DFT results

CaNbSbO6 (P-31c, trigonal), T = 300 K by r2SCAN -> frequency at 50% cumulative lattice thermal conductivity for 100 nm grains 82 1/cm, frequency at 90% cumulative lattice thermal conductivity for 100 nm grains 227 1/cm
Ca3SnTe4 (P4/mmm, tetragonal), T = 300 K by r²SCAN+rVV10 -> frequency at 50% cumulative lattice thermal conductivity for 100 nm grains 61 1/cm, frequency at 90% cumulative lattice thermal conductivity for 100 nm grains 100 1/cm
HoCuS2 (Pnma, orthorhombic), T = 300 K by r2SCAN -> frequency at 50% cumulative lattice thermal conductivity for 100 nm grains 45 1/cm, frequency at 90% cumulative lattice thermal conductivity for 100 nm grains 123 1/cm
SrGeSeO6 (P312, trigonal), T = 600 K by r2SCAN -> frequency at 50% cumulative lattice thermal conductivity for 100 nm grains 95 1/cm, frequency at 90% cumulative lattice thermal conductivity for 100 nm grains 322 1/cm